According to r2SCAN, Zr4Zn (I4/m, No. 87) has an electrons outside the atoms per formula unit of 0.02.
At the r2SCAN level, CaAu2Si (Cmcm, No. 63) shows an interband ε2 (0.5 eV) of 37, an interband ε2 (0.75 eV) of 35, an interband ε2 (1 eV) of 36, an interband ε2 (1.25 eV) of 25, an interband ε2 (1.5 eV) of 16 and an interband ε2 (2 eV) of 13.
At the HSE06 level, Ca2YNbO6 (Pc, No. 7) shows a computed band gap of 5.40 eV.
According to r2SCAN, ScPd3Au3 (R-3, No. 148) has an interband ε2 (0.5 eV) of 96, an interband ε2 (0.75 eV) of 41, an interband ε2 (1 eV) of 28, an interband ε2 (1.25 eV) of 26, an interband ε2 (1.5 eV) of 26 and an interband ε2 (2 eV) of 21.
At the r²SCAN+rVV10 level, UGeI6 (C2/m, No. 12) shows an electron mass (at 18° from a) of 6.8 m_e, an electron mass (along b) of 13 m_e and an electron mass (at 18° from the normal to the ab plane) of 39 m_e.
At the HSE06 level, C20H12ClO2PS (P-1, No. 2) shows a computed least direct gap of 3.45 eV and a computed band gap with spin-orbit coupling of 3.45 eV.
According to r2SCAN, RbZnPuF6 (Imma, No. 74) has a computed band gap of 1.30 eV.
According to r2SCAN, YPt2In (P63/mmc, No. 194) has a computed band gap of 0.00 eV.